[HSE06 + spin-orbit coupling] La2Ag2Ti3O10 [I4/mmm], electrons: (S²σ/τ)_max at T = 300 K subject to abs(S) ≥ 100 μV/K = 4.1 ×10¹⁰ W/(m K² s), (S²σ/τ)_max at T = 600 K subject to abs(S) ≥ 100 μV/K = 7.9 ×10¹⁰ W/(m K² s), (S²σ/τ)_max at T = 900 K subject to abs(S) ≥ 100 μV/K = 13 ×10¹⁰ W/(m K² s)